First-principles data

When monoclinic In₂Ag₂Te₃S in C2, monoclinic is calculated with r2SCAN+rVV10, the Vzz(S) is -6.70 ×10²¹ V/m², the asymmetry parameter of the electric field gradient at S is 0.79, the magnitude of CQ(S) is 11.2 MHz and the max. NQR freq. (S) is 6.18 MHz.
When tetragonal Fe₄ZrGe₆ in I4̄2m, tetragonal is calculated with r2SCAN, the Vzz(Zr) is 10.7 ×10²¹ V/m², the asymmetry parameter of the electric field gradient at Zr is 0.01, the magnitude of CQ(Zr) is 45.4 MHz, the max. NQR freq. (Zr) is 13.6 MHz, the Vzz(Fe) is 3.00 ×10²¹ V/m² and the asymmetry parameter of the electric field gradient at Fe is 0.41.
When monoclinic PrLa₂K₃S₆ in C2/m, monoclinic is calculated with r2SCAN+rVV10, the Vzz(La) is 5.46 ×10²¹ V/m², the asymmetry parameter of the electric field gradient at La is 0.00, the magnitude of CQ(La) is 27.2 MHz and the max. NQR freq. (La) is 5.83 MHz.
When BaFeMo2O8 in C2/m is calculated with r2SCAN+U, the Vzz(Ba) is -20.2 ×10²¹ V/m², the asymmetry parameter of the electric field gradient at Ba is 0.03, the magnitude of CQ(Ba) is 115 MHz, the max. NQR freq. (Ba) is 57.5 MHz, the Vzz(Fe) is 19.9 ×10²¹ V/m² and the asymmetry parameter of the electric field gradient at Fe is 0.33.
When Sr2MnV2O8(OH) in P21 is calculated with r2SCAN+U, the Vzz(Mn) is -4.09 ×10²¹ V/m², the asymmetry parameter of the electric field gradient at Mn is 0.26, the magnitude of CQ(Mn) is 32.6 MHz, the max. NQR freq. (Mn) is 9.66 MHz, the Vzz(H) is 2.43 ×10²¹ V/m² and the asymmetry parameter of the electric field gradient at H is 0.04.
When Ti10Si3As3 in P-62m is calculated with r2SCAN, the Vzz(Si) is 3.00 ×10²¹ V/m², the asymmetry parameter of the electric field gradient at Si is 0.77, the Vzz(As) is 7.79 ×10²¹ V/m², the asymmetry parameter of the electric field gradient at As is 0.80, the magnitude of CQ(As) is 58.6 MHz and the max. NQR freq. (As) is 32.3 MHz.
When C14H14AgN5O2 in P2/c is calculated with r2SCAN+rVV10, the Vzz(Ag) is 18.1 ×10²¹ V/m², the asymmetry parameter of the electric field gradient at Ag is 0.82, the Vzz(O) is -18.3 ×10²¹ V/m², the asymmetry parameter of the electric field gradient at O is 0.61, the magnitude of CQ(O) is 11.3 MHz and the max. NQR freq. (O) is 3.20 MHz.
We ran r2SCAN on Sr2Pd(OH)8 in P21/c and found that its Vzz(Sr) is -6.27 ×10²¹ V/m², its asymmetry parameter of the electric field gradient at Sr is 0.73, its magnitude of CQ(Sr) is 46.2 MHz and its max. NQR freq. (Sr) is 7.36 MHz.